First-principles data

MnCoNi₆ [No. 12]
functional: MACE-MPA-0 (machine-learned potential)
conventional cell volume (16 atoms): 179.4 Å³
volume per atom: 11.21 Å³

ScMgPt₄Ga₂ [No. 123]
functional: DFT (r2SCAN)
conventional cell volume (Z = 1): 124.6 Å³

InGaSTe [No. 164]
functional: MACE-MPA-0+D3(BJ) (machine-learned potential)
conventional cell volume: 220.6 Å³
number of formula units Z: 2

Mg₄HfTiO₈ [No. 17]
functional: SevenNet-0 (machine-learned potential)
conventional cell volume: 322.6 Å³
number of formula units Z: 2